Calculated properties

Calculations on C7H13N3O3 (space group P-1) with r2SCAN+rVV10 yield an electron mass (at 20° from [011]) of 2.1 m_e, an electron mass (at 20° from b) of 5.5 m_e and an electron mass (at 10° from the normal to the bc plane) of 12 m_e.